{"formula": "β-TaON", "sg": "P21/c", "case": "O 1s level", "xc": "HSE06", "electron binding energy with the valence band edge E_v taken as zero [eV]": 527.45}
{"formula": "1T-SnSe2", "case": "Sn 3d5/2 level", "xc": "HSE06", "electron binding energy with the valence band edge E_v taken as zero [eV]": 482.43}
{"formula": "chalcopyrite CuAlS2", "sg": "I-42d", "case": "Cu 2p level, reference: copper, in space group 225", "xc": "r²SCAN", "electron binding energy with the valence band edge E_v taken as zero [eV]": 932.27, "ΔBE [eV]": -0.43, "initial-state core-level shift [eV]": -1.68, "final-state contribution to the core-level shift [eV]": 1.24}
{"formula": "Sr7Hf(BO3)6", "sg": "R-3", "case": "O 1s level, reference: IrO2, in space group 136", "xc": "r²SCAN", "electron binding energy with the valence band edge E_v taken as zero [eV]": 528.83, "ΔBE [eV]": -1.17, "initial-state core-level shift [eV]": -3.68, "final-state contribution to the core-level shift [eV]": 2.51}
{"formula": "LiTa3O8", "sg": "C2/c", "case": "Ta 4f7/2 level", "xc": "HSE06", "electron binding energy with the valence band edge E_v taken as zero [eV]": 22.59}
{"formula": "Pt2Sc2O7", "sg": "Fd-3m", "case": "Sc 2p level, reference: scandium, in space group 194", "xc": "r²SCAN", "electron binding energy with the valence band edge E_v taken as zero [eV]": 399.68, "ΔBE [eV]": 1.38, "initial-state core-level shift [eV]": -0.70, "final-state contribution to the core-level shift [eV]": 2.08}
{"formula": "La4Ga6O15", "sg": "Ima2", "case": "Ga 2p3/2 level", "xc": "HSE06", "electron binding energy with the valence band edge E_v taken as zero [eV]": 1112.05}
{"formula": "Cu2MgSiS4", "sg": "Pmn21", "case": "Cu 2p level, reference: copper, in space group 225", "xc": "r²SCAN", "electron binding energy with the valence band edge E_v taken as zero [eV]": 932.34, "ΔBE [eV]": -0.36, "initial-state core-level shift [eV]": -1.55, "final-state contribution to the core-level shift [eV]": 1.20}
{"formula": "HfZrO4", "sg": "P21", "case": "Zr 3d level, reference: zirconium, in space group 194", "xc": "r²SCAN", "electron binding energy with the valence band edge E_v taken as zero [eV]": 179.74, "ΔBE [eV]": 0.94, "initial-state core-level shift [eV]": -1.17, "final-state contribution to the core-level shift [eV]": 2.11}
{"formula": "Sc2S3", "sg": "Fddd", "case": "Sc 2p3/2 core level", "xc": "HSE06", "electron binding energy with the valence band edge E_v taken as zero [eV]": 399.12}
{"formula": "wolframite NiWO4", "case": "O 1s level, reference: IrO2, in space group 136", "xc": "r²SCAN", "electron binding energy with the valence band edge E_v taken as zero [eV]": 528.83, "ΔBE [eV]": -1.17, "initial-state core-level shift [eV]": -2.32, "final-state contribution to the core-level shift [eV]": 1.15}
{"formula": "BaV10O15", "sg": "Cmce", "case": "Ba 3d core level, reference: barium, in space group 229", "xc": "r²SCAN", "electron binding energy with the valence band edge E_v taken as zero [eV]": 780.66, "ΔBE [eV]": 0.16, "initial-state core-level shift [eV]": -1.47, "final-state contribution to the core-level shift [eV]": 1.62}
{"formula": "SrNi2S4", "sg": "P21/m", "case": "Ni 2p level, reference: NiAl, in space group 221", "xc": "r²SCAN", "electron binding energy with the valence band edge E_v taken as zero [eV]": 852.62, "ΔBE [eV]": -0.18, "initial-state core-level shift [eV]": -0.63, "final-state contribution to the core-level shift [eV]": 0.45}
{"formula": "Sr2FeO3Br", "sg": "P4/nmm", "case": "Fe 2p3/2 level", "xc": "HSE06", "electron binding energy with the valence band edge E_v taken as zero [eV]": 707.06}
{"formula": "MgSiAsP", "sg": "Cc", "case": "P 2p level, reference: CoP, in space group 62", "xc": "r²SCAN", "electron binding energy with the valence band edge E_v taken as zero [eV]": 127.60, "ΔBE [eV]": -1.90, "initial-state core-level shift [eV]": -2.58, "final-state contribution to the core-level shift [eV]": 0.68}
{"formula": "Ba3W2O9", "sg": "R-3c", "case": "W 4f level, reference: tungsten, in space group 229", "xc": "r²SCAN", "electron binding energy with the valence band edge E_v taken as zero [eV]": 32.87, "ΔBE [eV]": 1.47, "initial-state core-level shift [eV]": -0.23, "final-state contribution to the core-level shift [eV]": 1.70}
{"formula": "ZrSn(PO4)2", "sg": "C2/m", "case": "Sn 3d level, reference: white tin, in space group 141", "xc": "r²SCAN", "electron binding energy with the valence band edge E_v taken as zero [eV]": 485.81, "ΔBE [eV]": 0.91, "initial-state core-level shift [eV]": -1.38, "final-state contribution to the core-level shift [eV]": 2.29}
{"formula": "B3 ZnO", "case": "Zn 2p3/2 level", "xc": "HSE06", "electron binding energy with the valence band edge E_v taken as zero [eV]": 1016.51}
{"formula": "Zn3BeTe4", "sg": "P-43m", "case": "Te 3d5/2 level", "xc": "HSE06", "electron binding energy with the valence band edge E_v taken as zero [eV]": 569.20}
{"formula": "Zr3SiO8", "sg": "I-42m", "case": "O 1s level, reference: IrO2, in space group 136", "xc": "r²SCAN", "electron binding energy with the valence band edge E_v taken as zero [eV]": 528.20, "ΔBE [eV]": -1.80, "initial-state core-level shift [eV]": -3.56, "final-state contribution to the core-level shift [eV]": 1.76}
{"formula": "rock-salt YN", "sg": "Fm-3m", "case": "N 1s core level", "xc": "HSE06", "electron binding energy with the valence band edge E_v taken as zero [eV]": 393.84}
{"formula": "CaSn2O3", "sg": "Pnma", "case": "O 1s core level", "xc": "HSE06", "electron binding energy with the valence band edge E_v taken as zero [eV]": 527.91}